Computed values

When D0a NbNi₃ (uniaxial [100] strain of -3%, laterally clamped) is calculated with r²SCAN, the nearest-neighbor distance averaged over all atoms is 2.497 angstrom, the shortest Ni–neighbor distance in the first coordination shell is 2.484 angstrom and the distance from nickel to the furthest atom in its first coordination sphere is 2.703 angstrom.

We ran HSE06 on a Ga₃AlN₄(112̄0) slab (#160) (d_slab = 7.9 Å) and found that its nearest-neighbor distance averaged over all atoms is 1.874 angstrom, its vertical distance between the film's topmost and bottommost nuclei is 6.420 angstrom and its smallest interatomic separation is 1.782 angstrom.

We ran PBEsol on Fe₁₄AlSn (#65) (+2% (010) biaxial strain, out-of-plane dimension fixed) and found that its nearest-neighbor distance averaged over all atoms is 2.454 angstrom, its shortest Al–neighbor distance in the first coordination shell is 2.488 angstrom and its distance from aluminum to the furthest atom in its first coordination sphere is 2.967 angstrom.

We ran r²SCAN on a BaCu₈P₄(100) slab (#2) (d_slab = 15.1 Å) and found that its nearest-neighbor distance averaged over all atoms is 2.341 angstrom, its vertical distance between the film's topmost and bottommost nuclei is 14.25 angstrom and its smallest interatomic separation is 2.193 angstrom.